First-principles data

* Pd3NiTi8 (space group P4/mmm): r2SCAN meta-GGA states at the Fermi level 0.61 per eV per atom
* CoTe (space group P4/nmm): r2SCAN+rVV10 elastic constant (C11) 81.6 GPa, elastic constant (C12) 9.1 GPa, elastic constant (C13) 14.9 GPa, elastic constant (C33) 45.5 GPa, elastic constant (C44) 18.2 GPa, elastic constant (C66) 30.7 GPa
* WLu6O12 (space group R-3), electrons: r2SCAN + spin-orbit coupling (remark: The electrons are so heavy that they may hop rather than move in bands, which the calculation assumes) highest power factor over relaxation time (300 K) 4.7 ×10¹⁰ W/(m K² s), highest power factor over relaxation time (600 K) 3.2 ×10¹⁰ W/(m K² s), highest power factor over relaxation time (900 K) 2.6 ×10¹⁰ W/(m K² s)
* α-MoMnO4: r2SCAN+U energy of formation -2.05 eV per atom [measured: formation enthalpy -284.8 kcal/mol (298 K, solution calorimetry)]
* alpha-Al2O3 (space group R-3c), N-Ca pair (N_O–Ca_Al): HSE06 hybrid DFT (remark: shallow levels aren't counted) lowest stable charge -2 e
* MoZrO4 (space group I4_1/amd): r2SCAN+U percent change of axes for 1 percent of volume (a) 0.33, percent change of axes for 1 percent of volume (c) 0.33
* K3Np(PO4)2 (space group P21/m): r2SCAN meta-GGA distance to the next valence band of its spin 0.00 eV
* CuAu-I ordered GaInAs2, vacancy-S pair (V_In–S_As), an ordered alloy: HSE06 hybrid DFT (remark: shallow levels aren't counted) highest stable charge 0 e, lowest stable charge -2 e